Calculated properties

monoclinic samarium molybdate (Sm2Mo3O12) (C2/c) | r2SCAN meta-GGA | C46: -3.2 GPa
monoclinic GaV3O8 (Cm) | r2SCAN+U | C44: 51.6 GPa | C55: 65.7 GPa | C66: 56.6 GPa | C15: 1.6 GPa | C25: -10.1 GPa | C35: 3.7 GPa